Simulation summary

| Compound | Symmetry | Theory | Result |
|---|---|---|---|
| Ag2 Hg1 S4 Sn1 | Pc | r2SCAN+rVV10 | unit cell volume 389.4 Å³; number of atoms in the cell 16 |
| Ba1 Cr2 O8 Sr1 | R-3 | r2SCAN meta-GGA | unit cell volume (hexagonal axes, 36 atoms) 550.8 Å³ |
| Ge6 Mo1 W2 | C222 | PET-MAD-S 1.6 (machine-learned potential) | unit cell volume 268.5 Å³; number of formula units Z 2 |
| Al3 Ga1 Hg2 Se4 | Cm | r2SCAN meta-GGA | unit cell volume 559.1 Å³; number of atoms in the cell 20; volume per atom 27.96 Å³ |
| Cd3 Mg1 Sr2 | Cm | PET-OMat-S (machine-learned potential) | unit cell volume 365.2 Å³; number of formula units Z 2 |
| Fe7 O16 Si4 | P1 | r2SCAN+U | unit cell volume (Z = 1) 300.5 Å³ |
| Li4 S8 Ti1 U3 | R-3m | r2SCAN meta-GGA | unit cell volume (hexagonal axes, Z = 3) 962.4 Å³ |
| Ba1 Cl1 O6 Rh1 | P312 | vdW-DF | unit cell volume (9 atoms) 139.4 Å³ |
| Ba1 Cu2 Sb2 | P4/nmm | r2SCAN meta-GGA | unit cell volume (10 atoms) 236.2 Å³; volume per atom 23.62 Å³ |
| Hf2 Ir6 Sc3 Ta1 | Cmmm | DFT (PBEsol) | unit cell volume (24 atoms) 395.3 Å³ |
| In2 Nb1 O8 V1 | I-4 | MACE-MPA-0 (machine-learned potential) | unit cell volume 281.3 Å³; number of atoms in the cell 24; volume per atom 11.72 Å³ |
| Ga1 N8 Sc1 Y6 | C2/m | PET-OMat-S+D3(BJ) (machine-learned potential) | unit cell volume (32 atoms) 429.5 Å³; volume per atom 13.42 Å³ |
| Ag3 S8 Sn1 Y3 | R-3m | r2SCAN meta-GGA | unit cell volume (hexagonal axes, Z = 3) 1017 Å³ |
| Ti4HfGe3 | I4/mcm | PET-OMat-S (machine-learned potential) | unit cell volume (32 atoms) 536.9 Å³; volume per atom 16.78 Å³ |
| Co2Pd | P-6m2 | SevenNet-l3i5 (machine-learned potential) | unit cell volume (6 atoms) 76.19 Å³ |
| Ba1 Pb1 Sr2 Te4 | P2/m | DFT (PBEsol) | unit cell volume 295.8 Å³; number of formula units Z 1; volume per atom 36.97 Å³ |
| BaCuH3 | P63mc | r2SCAN meta-GGA | unit cell volume 136.9 Å³; number of formula units Z 2 |
| Li2Mn(AsO4)(CO3) | P21/m | r2SCAN+U | unit cell volume (24 atoms) 280.8 Å³ |
| Mg4Zn4P12ON24 | R3m | r2SCAN+rVV10 | unit cell volume (hexagonal axes, 135 atoms) 1559 Å³; volume per atom 11.55 Å³ |
| Ag1 F6 Mn1 | R-3 | CHGNet 0.3.0 (machine-learned potential) | unit cell volume (hexagonal axes, Z = 3) 329.7 Å³ |
| NbVAl2 | P4/mmm | r2SCAN meta-GGA | unit cell volume (4 atoms) 62.28 Å³; volume per atom 15.57 Å³ |
| Cu2 Rb2 S1 Se1 | Amm2 | MACE-MPA-0 (machine-learned potential) | unit cell volume 390.5 Å³; number of atoms in the cell 12 |
| K1 Sb2 Te2 Th1 Y2 | R3m | r2SCAN+rVV10 | unit cell volume (hexagonal axes) 786.0 Å³; number of formula units Z 3 |
| Ge3 La1 Pt6 Si1 | P-6m2 | r2SCAN meta-GGA | unit cell volume (Z = 1) 183.1 Å³; volume per atom 16.65 Å³ |